crystal & symmetry & method & result \\
\hline
cubic GaB3P4 & P-43m, cubic & PBEsol & volume of the unit cell 108.0 Å³; number of formula units Z 1 \\
hexagonal tantalum nickel carbide (Ta7Ni6C8) & P6/m, hexagonal & PBE & volume of the unit cell (Z = 1) 240.0 Å³; volume per atom 11.43 Å³ \\